With r2SCAN+rVV10, we obtain for MnAs₄S₇ in #12 an average manganese spin moment with its induced spin polarisation included of 5 μ_B.
Calculations on Zr8FeRh3 in C222 with r²SCAN yield an average iron spin moment with its induced spin polarisation included of 2.3 μ_B.
Calculations on Zn₂Mn(PO₄)₂ in #2 with r2SCAN+U yield an average manganese spin moment with its induced spin polarisation included of 5 μ_B.
Calculations on Cu3MgFe2O8 in R-3m with r²SCAN yield an average iron spin moment with its induced spin polarisation included of 2.5 μ_B.
Calculations on RaRu₂O₆ in #162 with r²SCAN yield an average ruthenium spin moment with its induced spin polarisation included of 2.35 μ_B.
Calculations on Cr₃MnAl₂ in #99 with r²SCAN yield an average manganese spin moment with its induced spin polarisation included of 3.22 μ_B.
With r2SCAN+U, we obtain for VSb₄O₁₂ in #1 an average vanadium spin moment with its induced spin polarisation included of 1 μ_B.
With r²SCAN, we obtain for Fe₂Pt₂O₇ in #227 an average iron spin moment with its induced spin polarisation included of 4.88 μ_B.
With r2SCAN+U, we obtain for calcium chromite in #227 an average chromium spin moment with its induced spin polarisation included of 3 μ_B.
Calculations on GdAg₃Br₆ in #5 with r2SCAN+rVV10 yield an average gadolinium spin moment with its induced spin polarisation included of 7 μ_B.
Calculations on FeVO4 in Pnc2 with r²SCAN yield an average iron spin moment with its induced spin polarisation included of 4.87 μ_B.
Calculations on ScHfCo in #12 with r²SCAN yield an average cobalt spin moment with its induced spin polarisation included of 0.81 μ_B.